Simulation summary

- Bi1 Ir1 Mg3 (Pmma): r²SCAN small-sphere absorption in water over the 400–700 nm range 17 μm²/μm³, small-sphere absorption in water over the 700–1350 nm range 6.6 μm²/μm³
- Sc6Ir5Ga (Immm): r²SCAN small-sphere absorption in water over the 400–700 nm range 22 μm²/μm³, small-sphere absorption in water over the 700–1350 nm range 3.8 μm²/μm³
- Hf3Pd7 (C2/m): r²SCAN small-sphere absorption in water over the 400–700 nm range 9.6 μm²/μm³, small-sphere absorption in water over the 700–1350 nm range 4.4 μm²/μm³
- Al3 Au1 Hf3 Ni1 Rh1 (P$\bar{6}$): r²SCAN small-sphere absorption in water over the 400–700 nm range 13 μm²/μm³, small-sphere absorption in water over the 700–1350 nm range 3.8 μm²/μm³
- Ge2 Ru1 Sc2 (P4/mbm): r²SCAN small-sphere absorption in water over the 400–700 nm range 13 μm²/μm³, small-sphere absorption in water over the 700–1350 nm range 6.0 μm²/μm³
- Ge5 Nd2 Ru3 (Ibam): r²SCAN small-sphere absorption in water over the 400–700 nm range 11 μm²/μm³, small-sphere absorption in water over the 700–1350 nm range 5.2 μm²/μm³
- V (Im-3m): r²SCAN small-sphere absorption in water over the 400–700 nm range 10 μm²/μm³, small-sphere absorption in water over the 700–1350 nm range 6.9 μm²/μm³
- Hf2 In2 Ir3 (R$\bar{3}$m): r²SCAN small-sphere absorption in water over the 400–700 nm range 13 μm²/μm³, small-sphere absorption in water over the 700–1350 nm range 5.4 μm²/μm³
- ScPd4CuGa2 (P4/mmm): r²SCAN small-sphere absorption in water over the 400–700 nm range 16 μm²/μm³, small-sphere absorption in water over the 700–1350 nm range 9.4 μm²/μm³
- Ir1 Rh2 (Immm): r²SCAN small-sphere absorption in water over the 400–700 nm range 6.3 μm²/μm³, small-sphere absorption in water over the 700–1350 nm range 1.6 μm²/μm³
- Sc2MgIn9 (P4/mmm): r²SCAN small-sphere absorption in water over the 400–700 nm range 11 μm²/μm³, small-sphere absorption in water over the 700–1350 nm range 2.4 μm²/μm³
- Ir1 Rh2 V1 (Amm2): r²SCAN small-sphere absorption in water over the 400–700 nm range 5.4 μm²/μm³, small-sphere absorption in water over the 700–1350 nm range 2.1 μm²/μm³
- La1 P4 Y3 (Cmmm): r²SCAN small-sphere absorption in water over the 400–700 nm range 11 μm²/μm³, small-sphere absorption in water over the 700–1350 nm range 4.3 μm²/μm³
- C5 Ru6 Th2 (P4/mbm): r²SCAN small-sphere absorption in water over the 400–700 nm range 12 μm²/μm³, small-sphere absorption in water over the 700–1350 nm range 4.4 μm²/μm³
- Co2 Ni1 V1 (P4/mmm): r²SCAN small-sphere absorption in water over the 400–700 nm range 7.1 μm²/μm³, small-sphere absorption in water over the 700–1350 nm range 2.1 μm²/μm³
- S2 Sn2 Ta1 (P6$_3$/mmc): r2SCAN+rVV10 small-sphere absorption in water over the 400–700 nm range 17 μm²/μm³, small-sphere absorption in water over the 700–1350 nm range 3.4 μm²/μm³
- Al8 Pt3 Sc3 (C2/m): r²SCAN small-sphere absorption in water over the 400–700 nm range 14 μm²/μm³, small-sphere absorption in water over the 700–1350 nm range 4.8 μm²/μm³
- Ba3Ag4Ga4 (Immm): r²SCAN small-sphere absorption in water over the 400–700 nm range 40 μm²/μm³, small-sphere absorption in water over the 700–1350 nm range 4.8 μm²/μm³
- Ge1 Ru2 Zn2 (P4/mbm): r²SCAN small-sphere absorption in water over the 400–700 nm range 16 μm²/μm³, small-sphere absorption in water over the 700–1350 nm range 5.4 μm²/μm³
- La2RhZnIn (P21/m): r²SCAN small-sphere absorption in water over the 400–700 nm range 17 μm²/μm³, small-sphere absorption in water over the 700–1350 nm range 5.4 μm²/μm³
- Sb2 Sn1 Te4 (Cmcm): r2SCAN+rVV10 small-sphere absorption in water over the 400–700 nm range 9.5 μm²/μm³, small-sphere absorption in water over the 700–1350 nm range 2.0 μm²/μm³
- B2 Nb2 W3 (C2/m): r²SCAN small-sphere absorption in water over the 400–700 nm range 11 μm²/μm³, small-sphere absorption in water over the 700–1350 nm range 3.8 μm²/μm³
- YCu4P3 (P4/nmm): r²SCAN small-sphere absorption in water over the 400–700 nm range 11 μm²/μm³, small-sphere absorption in water over the 700–1350 nm range 3.6 μm²/μm³
- Fe2 Zn1 (P$\bar{3}$m1): r²SCAN small-sphere absorption in water over the 400–700 nm range 16 μm²/μm³, small-sphere absorption in water over the 700–1350 nm range 6.8 μm²/μm³